Computed values

* aragonite CaCO3 [Pnma], S on O's site, site 4c at 0.1 0.25 0.58, in the growth that favours it most: r2SCAN with HSE06 band edges (remark: further charges may be stable) defect formation energy ΔHD,q (q = 0, EF = EV) 1.40 eV
* brannerite-type magnesium metavanadate [C2/m], O vacancy (Vac_{O}), site 4i at 0.35 0 0.89, in the growth that favours it most: r2SCAN with HSE06 band edges (remark: further charges may be stable) defect formation energy ΔHD,q (q = +2, EF = EV) -3.73 eV, defect formation energy ΔHD,q (q = +1, EF = EV) -1.29 eV
* dolomite CaMg(CO3)2 [R-3], Pm on Ca's site, in the growth that favours it most: r2SCAN with HSE06 band edges defect formation energy ΔHD,q (q = +1, EF = EV) -2.92 eV, defect formation energy ΔHD,q (q = 0, EF = EV) 2.34 eV, defect formation energy ΔHD,q (q = -1, EF = EV) 7.99 eV, defect formation energy ΔHD,q (q = -2, EF = EV) 14.62 eV, defect formation energy ΔHD,q (q = -3, EF = EV) 21.55 eV